Calculations on silver(I) selenide (Pbcm, #57) with HSE yield a calculated band gap of 1.9 eV. Experiment gives Ag2Se (orthorhombic, P212121) a band gap of 0.15 eV.